[TM] calcium titanate [R-3, rhombohedral]: cell volume V (hexagonal axes) = 367.1 Å³, number of atoms in the cell = 30, volume per atom = 12.24 Å³
[OFR2] Rb2TeSOF4 [Cm, monoclinic]: unit-cell volume = 351.6 Å³, number of atoms in the cell = 18
[DFT (LDA)] Li5PSe [P4/mmm]: cell volume (Z = 1) = 101.0 Å³, volume per atom = 14.43 Å³
[EAM (force field)] NiPt2 [Cmmm, orthorhombic]: unit-cell volume (Z = 4) = 161.8 Å³
[SCAN] NaCuZnTe2 [P3m1, trigonal]: unit cell volume = 126.6 Å³, number of formula units Z = 1
[DFT-PBEsol] SrCaRu2O6 [Amm2, orthorhombic]: unit cell volume = 226.7 Å³, number of formula units Z = 2
[r2SCAN+D3(BJ)-ATM] RbCsAg2Au2P2 [C2, monoclinic]: unit cell volume = 503.8 Å³, number of formula units Z = 2, volume per atom = 31.49 Å³
[DFT-PBEsol] ordered Cd0.5Zn0.5Te [Pmn2_1, orthorhombic]: unit cell volume = 247.1 Å³, number of atoms in the cell = 8
[DFT-PBEsol] ZrIrP [F-43m]: conventional cell volume (12 atoms) = 213.4 Å³
[DFT-PBEsol] Pt3Ge2Si2 [C2/m, monoclinic]: unit-cell volume (14 atoms) = 229.6 Å³
[PET-MAD-S 1.6 (machine-learned potential)] Zn4SiGe3N8 [P1, triclinic]: volume of the unit cell = 177.1 Å³, number of formula units Z = 1
[SevenNet-0 (machine-learned potential)] ilmenite-type sodium niobate: cell volume (hexagonal axes) = 405.1 Å³, number of formula units Z = 6
[DFT-r2SCAN] Cs2AgPdF6 [Fm-3m, cubic]: unit-cell volume = 688.4 Å³, number of atoms in the cell = 40
[DFT-PBE] tungsten triselenide [Pm-3m, cubic]: unit cell volume (4 atoms) = 121.0 Å³
[DFT-PBEsol] brownmillerite Sr2In2O5 [Ima2, orthorhombic]: cell volume = 558.0 Å³, number of formula units Z = 4
[DFT-PBE] In3Li5O4 [Pm]: volume of the unit cell (Z = 1) = 186.1 Å³
[r2SCAN+rVV10] Cd2InBi5 [Cm]: unit-cell volume = 473.3 Å³, number of atoms in the cell = 16
[DFT-PBEsol] BaLa2Zn3 [P4/mmm, tetragonal]: unit cell volume (6 atoms) = 162.5 Å³, volume per atom = 27.09 Å³
[MACE-MPA-0 (machine-learned potential)] CoAgAl2 [P4/mmm, tetragonal]: cell volume V (Z = 1) = 55.21 Å³
[r2SCAN+D3(BJ)] Au2AsPO8 [C2, monoclinic]: unit-cell volume = 338.7 Å³, number of formula units Z = 2, volume per atom = 14.11 Å³
[r2SCAN+rVV10] NaCeAgSe3 [P2_1/m, monoclinic]: volume of the conventional unit cell (12 atoms) = 306.1 Å³
[DFT-HSE06] SrPdAuSi2 [I-4m2]: unit cell volume = 191.1 Å³, number of atoms in the cell = 10
[DFT-r2SCAN] MoW3C4 [Cm, monoclinic]: volume of the unit cell = 181.3 Å³, number of formula units Z = 2
[r2SCAN+rVV10] C22H16F6N4O8S2U [P-1, triclinic]: conventional cell volume = 625.4 Å³, number of atoms in the cell = 59